Calculated properties

[DFT-r2SCAN] SrRhInSn (R3m): n(Rh 4d) per atom summed over filled states = 8.6, occupied Rh 4d band center relative to the Fermi level = -2.07 eV, n(In 5s) per atom summed over filled states = 1.3, occupied In 5s band center relative to the Fermi level = -5.68 eV, n(In 5p) per atom summed over filled states = 2.3, occupied In 5p band center relative to the Fermi level = -2.62 eV
[DFT-HSE06] InB2As3 (#44), on the lattice of GaB2As3: calculated energy gap = 0.53 eV
[DFT-r2SCAN] Ga4RhNi2Y (#166): Vzz at the Y nucleus = 1.96 ×10²¹ V/m², EFG asymmetry (Y) = 0.00, Vzz at the Ni nucleus = -0.58 ×10²¹ V/m², EFG asymmetry (Ni) = 0.00, absolute value of the nuclear quadrupole coupling constant of nickel = 2.27 MHz, highest zero-field quadrupole resonance frequency of the Ni nuclei = 1.14 MHz
[DFT-r2SCAN] PtY2Si2 (#127): ε″ (interband, 3 eV) = 19, ε″ (interband, 5 eV) = 10
[MVS] ScSrS2 (#166): density of states N(E) averaged over approximately EF ± 0.4 eV = 0.423 states/eV per atom
[DFT-HSE06] Bi2Sr2Ra (#164): calculated energy gap = 1.29 eV
[DFT-HSE06] NaCeAgSe3 (P21/m): calculated energy gap = 0.97 eV
[DFT (LDA)] Cd2BeSe2Te (#156), on the lattice of BeZn2Se2Te: calculated energy gap = 1.22 eV
[r²SCAN+rVV10] Ag2Sn2Te3 (P21/c): Vzz at the Ag nucleus = -4.50 ×10²¹ V/m², EFG asymmetry (Ag) = 0.43, Vzz at the Sn nucleus = -6.85 ×10²¹ V/m², EFG asymmetry (Sn) = 0.97
[DFT-r2SCAN] BeMo2(310) slab (#140): E_surf = 3.15 J/m^2
[DFT-r2SCAN] Pd3Mg2Sb (#164): shear modulus of elasticity = 36.4 GPa, E-modulus = 98.7 GPa, Poisson coefficient = 0.36, density = 8.18 g/cm^3, incompressibility K = 115 GPa, universal anisotropy = 2.6
[BEEF-vdW] Fe2S3 (#148): magnetic moment = 0.41 μB/atom
[DFT-HSE06] 3C-SiC (#216), complex of a Si-site vacancy and Si-site Al (remark: Al_Si–v_Si(-1) can rearrange into a lower defect; Al_Si–v_Si can rearrange into a lower defect): (-/2-) thermodynamic transition level above the valence band edge = 1.81 eV, (-/2-) thermodynamic transition level below the conduction band edge = 0.42 eV
[r²SCAN+rVV10] amorphous Ge3Se7 (remark: a learned potential made the glass): harmonic vibrational heat capacity per unit mass at 100 K = 0.214 kJ/(kg K), harmonic vibrational heat capacity per unit mass at 150 K = 0.260 kJ/(kg K), harmonic vibrational heat capacity per unit mass at 200 K = 0.284 kJ/(kg K), harmonic vibrational heat capacity per unit mass at 250 K = 0.297 kJ/(kg K), harmonic vibrational heat capacity per unit mass at 300 K = 0.304 kJ/(kg K), harmonic vibrational heat capacity per unit mass at 400 K = 0.312 kJ/(kg K)
[DFT-r2SCAN] Sc4NSe2S (#10): N_3d(EF) of Sc in states/(eV·Sc atom) = 0.68, N_2p(EF) of N in states/(eV·N atom) = 0.043, N_4p(EF) of Se in states/(eV·Se atom) = 0.075, N_3p(EF) of S in states/(eV·S atom) = 0.040
[DFT-r2SCAN] IrRuFeV (#47): ε″ (interband, 3 eV) = 31, ε″ (interband, 5 eV) = 9.0